* CdS3Zn2 (Cc, monoclinic), conduction-band electrons: r²SCAN with spin–orbit coupling Seebeck coefficient at 900 K (doping 1e+18 per cm³) -424 μV/K, Seebeck coefficient at 900 K (doping 1e+19 per cm³) -233 μV/K, Seebeck coefficient at 900 K (doping 1e+20 per cm³) -85 μV/K
* BaCuIrZn (R3m, rhombohedral): r2SCAN states at Fermi level with spin-orbit coupling 0.51 per eV per atom